Simulation summary

We ran r2SCAN+rVV10 on RhSi (110) on PtAs₂ (110) and found that its shortest interatomic distance across the interface is 2.26 Å and its interfacial dipole is 0.36 eV.
When ScTi2In in Ama2 is calculated with r2SCAN meta-GGA, the ΔHf is -0.2 eV per atom.
We ran r2SCAN meta-GGA on Mn₃PdAl₄ in Pmmm (remark: metallic, and in good metals electrons carry most of the heat) and found that its B/G ratio is 1.56, its P-wave velocity VP is 5.96 km s⁻¹, its sound velocity vT (shear mode) is 3.51 km s⁻¹, its mean sound velocity vm is 3.88 km s⁻¹, its ΘD is 480 K and its glass limit of κ_lat is 1.2 W/(m K).
When potassium hexafluoroplatinate(V) (KPtF₆) in R3̄ is calculated with r2SCAN meta-GGA, the average Bader charge of K is 0.93 e, the average Bader charge of Pt is 2.29 e and the average Bader charge of F is -0.54 e.
When the (121) surface of Sr3Ag4In4 in Immm (ending in In over Ag) is calculated with r2SCAN meta-GGA, the surface formation energy is 0.6 J/m^2.
When MgHfZr in I4mm is calculated with r2SCAN meta-GGA, the volume per atom is 23 Å^3/atom.
We ran MACE-MPA-0 (machine-learned potential) on YbCo2Ga2 in I4/mmm (-3% biaxial strain in the (001) plane) and found that its E(ε) − E(0) is 10.22 meV atom⁻¹ and its average in-plane stress (σxx + σyy)/2 (tensile > 0) is -3.239 GPa.
When RbCu₂(SO₄)₂(OH)·H₂O in Cm is calculated with r2SCAN meta-GGA, the maximum local moment m_max is 0.70 μB, the saturation magnetic polarisation Js is 0.00 T and the energy advantage of parallel spin alignment over the best alternative arrangement is -2 meV per magnetic atom.
We ran HSE06 hybrid DFT on WSi3C4 in Amm2 (-4.5% biaxial strain in the (001) plane, other dimensions held) and found that its DOS within ~0.2 eV of EF is 0.122 states/eV per atom, its E(ε) − E(0) is 80.08 meV atom⁻¹ and its average in-plane stress (σxx + σyy)/2 (tensile > 0) is -28.35 GPa.
When ordered In₀.₅Ga₀.₅P₀.₂₅As₀.₇₅ in R3m is calculated with DFT-LDA, the volume per atom is 24 Å^3/atom.
We ran r2SCAN meta-GGA on Sc₃Zr₃RuBi₂ in P6̄2m and found that its Bi 6s orbital occupancy per atom is 1.6, its EF-referenced center of mass of the occupied Bi 6s partial DOS is -11.53 eV, its Bi 6p orbital occupancy per atom is 3.9 and its EF-referenced center of mass of the occupied Bi 6p partial DOS is -3.21 eV.
When ordered Ga₀.₂₅Sc₀.₅Al₀.₂₅N in Pmmm is calculated with r2SCAN+SOC, the conduction-band effective mass is 0.28 m_e.
When MgMn₂(PO₄)₂F₂ in P1 is calculated with HSE06 hybrid DFT, the calculated Eg (direct) is 3.08 eV.
We ran r2SCAN+rVV10 on hexagonal Rb₃Bi and found that its conduction-band effective mass is 0.11 m_e.
We ran r2SCAN meta-GGA on europium iron arsenide (EuFe₂As₂) in I4/mmm and found that its αa (300 K) is 14.2 ppm/°C, its axial thermal expansivity (1/b)(db/dT) at 300 K is 14.2 ppm/°C and its c-axis CTE at 300 K is 15.8 ppm/°C.
When LaRhO3 in Pnma (on the r2SCAN structure) is calculated with HSE06 hybrid DFT, the calculated Eg (direct) is 2.13 eV. Experimentally, it has a band gap of 1.6 eV.